Simulation summary

At the r2SCAN+rVV10 level, VAs [P63/mmc] shows a cell volume V of 64.60 Å³ and a number of formula units Z of 2. At the GGA-PBE level, Ni2VSb [#225] shows a cell volume V of 223.3 Å³, a number of atoms in the cell of 16 and a volume per atom of 13.96 Å³. At the MACE-MPA-0 (machine-learned potential) level, FeB-type titanium monosilicide shows a cell volume V (Z = 4) of 117.8 Å³. According to vdW-DF-C09, promethia (Pm2O3) [#164] has a cell volume V (5 atoms) of 74.29 Å³ and a volume per atom of 14.86 Å³. At the GGA-PBEsol level, copper (Cu) [#229] shows a cell volume V (2 atoms) of 22.78 Å³. At the PET-OMat-S (machine-learned potential) level, Mn2GaAl2Pb [P4mm] shows a cell volume V (Z = 1) of 101.9 Å³ and a volume per atom of 16.99 Å³. At the GGA-PBEsol level, Zr2Nb3N5 [#139] shows a cell volume V of 220.3 Å³ and a number of atoms in the cell of 20. According to LDA, carbon (C) [#166] has a cell volume V (hexagonal axes) of 107.2 Å³, a number of atoms in the cell of 12 and a volume per atom of 8.931 Å³. At the r²SCAN level, Tc4N [#12] shows a cell volume V of 125.9 Å³, a number of atoms in the cell of 10 and a volume per atom of 12.59 Å³. According to r²SCAN, SrBi6O4(PO4)4 [#2] has a cell volume V (31 atoms) of 425.6 Å³. According to r²SCAN, NbZrW2C4 [#10] has a cell volume V (Z = 1) of 88.99 Å³. According to PET-MAD-S 1.6 (machine-learned potential), thallium(I) astatide (TlAt) [#225] has a cell volume V of 374.9 Å³ and a number of atoms in the cell of 8. At the r²SCAN level, MoWO6 [#85] shows a cell volume V of 217.0 Å³ and a number of formula units Z of 2. According to MACE-MPA-0 (machine-learned potential), ZrTaPt8 [#65] has a cell volume V of 326.7 Å³ and a number of formula units Z of 2. According to HSE, dipotassium dimolybdate (K2Mo2O7) [#2] has a cell volume V of 363.7 Å³ and a number of formula units Z of 2. According to GGA-PBEsol, LuInPbCl6 [P312] has a cell volume V of 286.5 Å³ and a number of atoms in the cell of 9. According to r²SCAN, Ce2Pt2Pb [#127] has a cell volume V (Z = 2) of 241.0 Å³. According to optPBE-vdW, Ga4Al2As3Bi3 [P3m1] has a cell volume V (12 atoms) of 344.2 Å³. At the PET-OMAD-S (machine-learned potential) level, CaMg2Bi2 [P-3m1] shows a cell volume V of 147.2 Å³, a number of atoms in the cell of 5 and a volume per atom of 29.45 Å³. According to GGA-PBE, Sn7C [#215] has a cell volume V (8 atoms) of 246.3 Å³. At the r²SCAN level, Y3Al5 [Cmcm] shows a cell volume V of 706.6 Å³ and a number of formula units Z of 4. At the PET-OMat-S (machine-learned potential) level, ordered PbGe0.75Sn0.25 [#35] (remark: doubtful: it relaxed to a cell whose proportions differ from the given one's by over 8%) shows a cell volume V (16 atoms) of 553.2 Å³. According to r²SCAN, anti-CdI2-type Ti2O [P-3m1] has a cell volume V (3 atoms) of 36.30 Å³. According to HSE, cobalt phosphoselenide (CoPSe) [#61] has a cell volume V of 349.3 Å³ and a number of atoms in the cell of 24.